DFT results

- monoclinic Ba2 Br6 Pd1 (P2_1/c): r2SCAN+rVV10 shifted to the HSE06 gap calculated absorption edge offset above Eg 0.05 eV, direct optical absorption onset E_onset at 10 μm⁻¹ 2.42 eV, 589 nm absorption coefficient due to k-conserving transitions 0.00 per μm, theoretical maximum power conversion efficiency of a 0.5 μm thick solar cell from direct absorption 9.0 %
- Pr4N2Se3 (C2/c): r2SCAN shifted to the HSE06 gap (remark: 4f levels left out) calculated absorption edge offset above Eg 0.25 eV, direct optical absorption onset E_onset at 10 μm⁻¹ 3.24 eV, 589 nm absorption coefficient due to k-conserving transitions 0.00 per μm, theoretical maximum power conversion efficiency of a 0.5 μm thick solar cell from direct absorption 13.1 %
- orthorhombic Ag1 Ba1 Er1 Te3 (Cmcm): r2SCAN+rVV10 shifted to the HSE06 gap (remark: 4f levels left out) calculated absorption edge offset above Eg 0.43 eV, direct optical absorption onset E_onset at 10 μm⁻¹ 2.99 eV, 589 nm absorption coefficient due to k-conserving transitions 1.4 per μm, theoretical maximum power conversion efficiency of a 0.5 μm thick solar cell from direct absorption 17.0 %
- triclinic C16H10ClCuN5O (P-1): r2SCAN+rVV10 shifted to the HSE06 gap calculated absorption edge offset above Eg 0.25 eV, direct optical absorption onset E_onset at 10 μm⁻¹ 2.68 eV, 589 nm absorption coefficient due to k-conserving transitions 0.00 per μm, theoretical maximum power conversion efficiency of a 0.5 μm thick solar cell from direct absorption 11.4 %